{"formula": "Pm-3m Ba3SnO(111) on P21/c BaO2H2(001)", "xc": "r²SCAN+rVV10 with HSE06 band edges", "remark": "this method failed a lab check: a barrier's change between two metals on one substrate", "electron barrier [eV]": 2.01, "hole barrier [eV]": 4.47}
{"formula": "PaYS4", "sg": "C2/m, No. 12", "case": "temperature: 600 K", "xc": "r²SCAN+rVV10", "frequency below which heat is carried (50%) [cm-1]": 42, "frequency below which heat is carried (90%) [cm-1]": 124}
{"formula": "ScY6Te8", "sg": "Fm-3m, No. 225", "xc": "r²SCAN+rVV10", "mean Bader charge (Y) [e]": 1.69, "mean Bader charge (Sc) [e]": 1.59, "mean Bader charge (Te) [e]": -1.47}
{"formula": "Ti2ZrC3", "sg": "P-3m1, No. 164", "xc": "r²SCAN", "elastic constant (C11) [GPa]": 482, "elastic constant (C12) [GPa]": 126, "elastic constant (C13) [GPa]": 132, "elastic constant (C33) [GPa]": 481, "elastic constant (C44) [GPa]": 182, "elastic constant (C14) [GPa]": 3.3}
{"formula": "La3Ni4Zn2", "sg": "C2/m", "xc": "r²SCAN", "nearest neighbours (Ni–Zn) [Å]": 2.44, "nearest neighbours (La–Ni) [Å]": 2.75}
{"formula": "InHfRu2", "sg": "Fm-3m, No. 225", "xc": "r²SCAN", "bulk modulus [GPa]": 199}
{"formula": "Zn2Au2LaCa", "sg": "P-3m1, No. 164", "xc": "r²SCAN", "shear modulus [GPa]": 16.2, "Young's modulus [GPa]": 44.8, "Poisson ratio": 0.38, "density [g/cm³]": 8.60, "hydrostatic bulk modulus [GPa]": 54.8, "universal anisotropy index": 1.3}
{"formula": "Al10Ir2Ca", "sg": "Cmcm, No. 63", "xc": "r²SCAN", "root-mean-square Fermi velocity [10⁵ m/s]": 5.32, "plasma frequency along a [eV]": 2.59, "plasma frequency along b [eV]": 2.35, "plasma frequency along c [eV]": 2.77}
{"formula": "V2ZrSe4Te2", "sg": "P3m1, No. 156", "case": "non-spin-polarized", "xc": "rev-vdW-DF2", "density of states within about 0.4 eV of the Fermi level [states/eV per atom]": 0.760, "energy relative to the ferromagnetic start [meV per V atom]": 69.99}
{"formula": "GaHf2C", "sg": "R3m, No. 160", "xc": "PET-OMAD-S (machine-learned potential)", "lowest optical phonon at the zone centre (negative if imaginary) [cm⁻¹]": 93.99}
{"formula": "ScYO2S", "sg": "P4mm, No. 99", "case": "(100) surface, terminated by a half layer of ScOS over YO, from the bulk band edges", "xc": "HSE06", "surface ionization energy [eV]": 6.16}
{"formula": "Mo4Se6TeS", "sg": "P1", "xc": "mBEEF", "remark": "doubtful: it includes the strain energy of another functional's geometry", "formation energy [eV per atom]": -0.48}